DFT results

With G₀W₀@r²SCAN, we obtain for Lu2Mo4O15 (P21/c) (start: r²SCAN) a smallest vertical quasi-particle gap at the G₀W₀ level with an r²SCAN reference of 6.00 eV and an E_g,dir − E_g (G0W0 on r2SCAN) of 0.10 eV.